r²SCAN+U predicts that V2AlScO6 (P1, triclinic) has a ratio of bulk modulus to shear modulus of 2.27, a P-wave velocity V_P of 8.86 km/s, a transverse speed of sound of 4.67 km/s, a mean sound velocity v_m of 5.22 km/s, a Debye temp. of 718 K and a minimum lattice thermal conductivity of 2.2 W/(m·K).
r²SCAN predicts that Sn2AuPtBa (P4/nmm, tetragonal) has an imaginary part of the interband dielectric function at 0.5 eV of 42, an imaginary part of the interband dielectric function at 0.75 eV of 28, an imaginary part of the interband dielectric function at 1 eV of 23, an imaginary part of the interband dielectric function at 1.25 eV of 24, an imaginary part of the interband dielectric function at 1.5 eV of 22 and an imaginary part of the interband dielectric function at 2 eV of 14.
MACE-MPA-0 (machine-learned potential) gives ZnNi2Sc3 (P4/mmm, tetragonal) a bulk modulus K of 89 GPa.
GGA-PBEsol gives AuKCsP (P2_1/m, monoclinic) a lowest ω_opt(Γ) (< 0 if imaginary) of 34.72 cm^-1.
r²SCAN predicts that Sc2La3Ge3 (P6_3/mcm, hexagonal) has a number of electrons per f.u. not assigned to any atom of 0.12.
DD-RSH-CAM with spin-orbit coupling predicts that hexagonal perovskite Ta4Ba5O15 (geometry: r2SCAN) has a computed minimum direct band gap of 5.56 eV.
r²SCAN predicts that AlAuEu (Pnma, orthorhombic) has a principal EFG component V_zz at the Eu site of 9.68 ×10²¹ V/m², a quadrupole asymmetry parameter for europium of 0.36, a Eu quadrupolar coupling constant C_Q (absolute value) of 211 MHz, a highest ν_NQR(Eu) of 61.9 MHz, a principal EFG component V_zz at the Al site of -0.91 ×10²¹ V/m² and a quadrupole asymmetry parameter for aluminum of 0.75.
r²SCAN predicts that SnHgEu (P6_3mc, hexagonal) has a shortest Hg–Sn bond length of 2.93 Å and a shortest Eu–Hg bond length of 3.23 Å.
r²SCAN predicts that CdPt5Sb (P4/mmm, tetragonal) has an average QTAIM atomic volume of Pt of 18.5 Å³, an average QTAIM atomic volume of Cd of 13.0 Å³ and an average QTAIM atomic volume of Sb of 16.3 Å³.
HSE06 predicts that AgLi2SiF8 (Cmmm, orthorhombic) has a largest sphere-integrated Ag moment magnitude of 0.59 Bohr magnetons and a largest sphere-integrated F moment magnitude of 0.11 Bohr magnetons.
r²SCAN+U predicts that Mg(VO)4(PO4)4 (P1) has an E_above_hull of 40 meV per atom and a theoretical density of 3.33 g/cc.
HSEsol gives VTi3C2P2 (P-3m1, trigonal) a N(E) within ~0.4 eV of E_F of 0.323 states/eV per atom.
HSE06 gives Ca3CdSe4 (Pm-3m) a computed bandgap energy of 0.42 eV.
r²SCAN gives Zr4GaAl (P4/mcc) an average QTAIM atomic volume of Zr of 19.7 Å³, an average QTAIM atomic volume of Ga of 22.6 Å³ and an average QTAIM atomic volume of Al of 22.8 Å³.
SevenNet-0 (machine-learned potential) predicts that Ag2Mn (C2/m, monoclinic) (remark: without LO-TO splitting) has a maximum zone-center phonon frequency (no LO-TO splitting) of 179 cm^-1.
r²SCAN predicts that Fe11MoC4 (P1, triclinic) has an average QTAIM atomic volume of Mo of 12.8 Å³, an average QTAIM atomic volume of Fe of 10.2 Å³ and an average QTAIM atomic volume of C of 9.1 Å³.